Y₁₀Pt₅Bi (P4/nbm, tetragonal) was studied in BEEF-vdW (remark: the magnetic order is undecided), where its net magnetic moment per f.u. equals 0.73 Bohr magnetons. Within r²SCAN+U, Cs3ThU2O9 (P3m1) is found to have a net magnetic moment per f.u. of 1.00 Bohr magnetons. MgB₂C₂ (P222₁, orthorhombic) was studied in GGA-PBEsol, where its net magnetic moment per f.u. equals 0.00 Bohr magnetons. Rb₂LiAlF₆ (Fm3̄m, cubic) was studied in r²SCAN, where its net magnetic moment per f.u. equals 0.00 Bohr magnetons. Within r²SCAN, Rb3Bi2(PO4)3 (Ia-3d) is found to have a net magnetic moment per f.u. of 0.00 Bohr magnetons. Within TM, FeCoPb (P6₃/mmc, hexagonal) (remark: another spin order may be lower) is found to have a net magnetic moment per f.u. of 3.79 Bohr magnetons. Within revPBE, Fe₂CoNi (P4/mmm, tetragonal) is found to have a net magnetic moment per f.u. of 7.96 Bohr magnetons. Within r²SCAN, CoIn₃Ni₄ (P4/mmm, tetragonal) (remark: another spin order may be lower) is found to have a net magnetic moment per f.u. of 2.72 Bohr magnetons. SrCa(O₂)₂ (C2/m, monoclinic) was studied in r²SCAN+rVV10, where its net magnetic moment per f.u. equals 0.00 Bohr magnetons. Os₃Ir₂Cu (P6̄m2, hexagonal) was studied in r²SCAN, where its net magnetic moment per f.u. equals 0.00 Bohr magnetons. NaSc(CO₃)₂ (R3̄, rhombohedral) was studied in r²SCAN, where its net magnetic moment per f.u. equals 0.00 Bohr magnetons. Within r²SCAN, SrZnSbI (P3̄m1, trigonal) is found to have a net magnetic moment per f.u. of 0.00 Bohr magnetons. Be₈Si₈Sb₁₅As (C2, monoclinic) was studied in HSEsol, where its net magnetic moment per f.u. equals 0.00 Bohr magnetons. Within r²SCAN, HfNb₃GaC₃ (P3m1, trigonal) is found to have a net magnetic moment per f.u. of 0.00 Bohr magnetons. TiCd (P4/nmm, tetragonal) was studied in GGA-PBEsol, where its net magnetic moment per f.u. equals 0.00 Bohr magnetons. KPd₃Pb₂ (P6mm, hexagonal) was studied in GGA-PBEsol, where its net magnetic moment per f.u. equals 0.00 Bohr magnetons. Within r²SCAN, HgZn₂(PO₄)₂ (P1̄, triclinic) is found to have a net magnetic moment per f.u. of 0.00 Bohr magnetons. MgCuAl₂ (Cmcm, orthorhombic) was studied in r²SCAN, where its net magnetic moment per f.u. equals 0.00 Bohr magnetons. Within GGA-PBE, Tb2MgGe2 (P4/mbm) (remark: 4f moments left out) is found to have a net magnetic moment per f.u. of 0.00 Bohr magnetons. Ag₂CdSiS₄ (Pc, monoclinic) was studied in r²SCAN, where its net magnetic moment per f.u. equals 0.00 Bohr magnetons. Ca₄ZnCuO₆ (C2/m, monoclinic) was studied in GGA-PBEsol (remark: another spin order may be lower), where its net magnetic moment per f.u. equals 1.00 Bohr magnetons. Within r²SCAN+rVV10, CsSn4S8 (R-3m) is found to have a net magnetic moment per f.u. of 0.00 Bohr magnetons. Within r²SCAN+rVV10, Mg₂ScCl₇ (C2/m, monoclinic) is found to have a net magnetic moment per f.u. of 0.00 Bohr magnetons. Within r²SCAN, dimolybdenum nitride (C2/m, monoclinic) is found to have a net magnetic moment per f.u. of 0.00 Bohr magnetons. La₂AlTe (Cmcm, orthorhombic) was studied in r²SCAN (remark: the magnetic order is undecided), where its net magnetic moment per f.u. equals 0.00 Bohr magnetons. Within r²SCAN, NaCaSbO₄ (P2₁, monoclinic) is found to have a net magnetic moment per f.u. of 0.00 Bohr magnetons. Within DFT-LDA, LiFeF₃ (Cmc2₁, orthorhombic) is found to have a net magnetic moment per f.u. of 0.00 Bohr magnetons. Within HSE, W2Mn3Au (P63/mmc) (remark: another spin order may be lower) is found to have a net magnetic moment per f.u. of 11.07 Bohr magnetons. Cd₂Ir₂O₇ pyrochlore was studied in GGA-PBEsol, where its net magnetic moment per f.u. equals 0.00 Bohr magnetons. Within r²SCAN, Zr₆AgIn (Pm3̄, cubic) is found to have a net magnetic moment per f.u. of 0.00 Bohr magnetons. Within r²SCAN, RbLi(NO₃)₂ (C2, monoclinic) is found to have a net magnetic moment per f.u. of 0.00 Bohr magnetons. MnPd₂Al₄ (R3̄m, rhombohedral) was studied in r²SCAN, where its net magnetic moment per f.u. equals 0.00 Bohr magnetons.